Simulation summary

formula	space group	case	functional	remark	result
SrGaSn	P6$_{3}$/mmc, No. 194	-	r²SCAN	-	phonon-limited resistivity at 300 K 71 μΩ cm
zinc-blende CdTe	-	(1 1 0) surface, top layer CdTe, then CdTe	r2SCAN+rVV10	-	outer atoms move out from slab middle (Cd) -0.61 Å; outer atoms move out from slab middle (Te) 0.22 Å
CdZn$_{4}$Se$_{4}$S	Imm2, No. 44	vacant cadmium site (Va$_\text{Cd}$)	r2SCAN with HSE06 band edges	further charges may be stable	zero phonon line (electron capture at charge -1) 1.28 eV; relaxation energy (electron capture at charge -1) 0.44 eV; mean phonon energy (electron capture at charge -1) 18 meV; lower bound on the Huang Rhys factor (electron capture at charge -1) 24.4; classical barrier to nonradiative capture (electron capture at charge -1) 0.41 eV; emission peak if radiative (electron capture at charge -1) 0.84 eV
LiZn$_{4}$P$_{3}$	R$\bar{3}$m, No. 166	-	r²SCAN	-	formation energy -0.4 eV/atom
SrBeTh$_{2}$N$_{4}$	Cmcm, No. 63	-	r²SCAN	-	mean Bader charge (Sr) 1.51 e; mean Bader charge (Be) 1.67 e; mean Bader charge (Th) 2.39 e; mean Bader charge (N) -1.99 e
Ta$_{3}$Al$_{2}$N	P4$_{1}$32, No. 213	-	RPBE	-	adsorption energy of O by RPBE -2.474 eV
amorphous Ga2O3	-	interstitial Ag, mean over sites	r²SCAN	the same calculation in HSE06 failed its lab check; a learned potential made the glass	transition level above valence band (+2/+1) 0.21 eV
Au2B	P63/mmc	-	r²SCAN	-	phonon-limited resistivity at 300 K 16 μΩ cm
NiVF$_{4}$	P2$_{1}$/c, No. 14	-	r2SCAN+U	-	calculated band gap 1.7 eV
Pt$_{3}$As$_{2}$	C2/c, No. 15	-	r²SCAN	-	field gradient Vzz (As) -5.92 ×10²¹ V/m²; field gradient's asymmetry (As) 0.87; quadrupole coupling size (As) 44.5 MHz; highest NQR line (As) 24.9 MHz
Ti3Ni4Al2	P-3m1	-	r²SCAN	-	formation energy -0.6 eV/atom
CFN	Imm2, No. 44	-	HSE03	-	calculated smallest direct gap 7.578 eV
Rb$_{2}$Fe$_{2}$O$_{3}$	Cm, No. 8	-	r2SCAN+U	-	calculated least direct gap 2.42 eV
Cs$_{2}$Sr$_{2}$NpO$_{6}$	C2/m, No. 12	-	r²SCAN	-	net magnetic moment 0.1 μB/atom
Rb$_{2}$CeSc$_{2}$S$_{6}$	C2/m, No. 12	-	r2SCAN+rVV10	-	electrons per atom (filled shells, Rb 4p) 6.0; band centre from the valence band top (filled shells, Rb 4p) -10.05 eV; electrons per atom (filled shells, Ce 5d) 2.2; electrons per atom (filled shells, Ce 4f) 1.0; band centre from the valence band top (filled shells, Ce 4f) -0.61 eV; electrons per atom (filled shells, Sc 3d) 1.6
SrSc$_{2}$O$_{4}$	Pnma, No. 62	(0 0 1) surface, top layer O, then SrO	r²SCAN	-	surface energy 1.2 J/m2